Computed values

trigonal Ta2NiS4 (P-3m1, #164) by r2SCAN+rVV10 -> fractional change in magnetic moment per fractional change in volume 0.54, bulk modulus (K) 61.9 GPa
monoclinic CuSO3 (C2/m, #12) by r2SCAN+rVV10 -> S quadrupolar coupling constant C_Q (absolute value) 35.7 MHz, highest S NQR frequency 17.9 MHz
C7H17NO7S (P-1) by r2SCAN+rVV10 -> E_hull 171 meV atom⁻¹, cohesion energy 4.24 eV atom⁻¹, mass per unit volume 1.67 g/cm^3
triclinic AgMg2WO6 (P1, #1) by DFT-r2SCAN -> second-order elastic constant C24 23.9 GPa, second-order elastic constant C25 5.3 GPa, second-order elastic constant C26 -4.3 GPa, second-order elastic constant C34 11.1 GPa, second-order elastic constant C35 -6.6 GPa, second-order elastic constant C36 1.9 GPa
tetragonal SrRu2BP (I4mm, #107) by DFT-r2SCAN -> E_f -0.73 eV atom⁻¹
tetragonal Hg4BeSe5 (I-4, #82), V_Se, 2c site (0, 0.5, 0.25), most favorable growth conditions for this defect by r2SCAN+rVV10 with HSE06 band edges (remark: further charges may be stable) -> formation energy with the Fermi level at midgap 0.59 eV
rhombohedral KYO2 (R-3m, #166) by DFT-HSE06 -> κ_L along a at 300 K (HSE06, BTE) 10.78 W/(m K), lattice contribution to the thermal conductivity along b at 300 K (Boltzmann transport, HSE06 hybrid functional) 10.78 W/(m K), HSE06 lattice thermal conductivity κ_lat in the c direction at 300 K from the phonon Boltzmann equation 4.42 W/(m K), thermal-conductivity-weighted median phonon mean free path at 300 K from HSE06 BTE calculations 17.1 nm, HSE06-BTE average κ_lat at 300 K with no isotope scattering 8.71 W/(m K), relative contribution of four-phonon processes to the scattering of heat-carrying modes at 300 K, from the Boltzmann transport equation with HSE06 9.0 %
orthorhombic cobalt sulfate (Pmn2_1, #31) by r2SCAN+U -> average atomic basin volume of cobalt from Bader analysis 9.7 Å³, average atomic basin volume of sulfur from Bader analysis 3.4 Å³, average atomic basin volume of oxygen from Bader analysis 13.0 Å³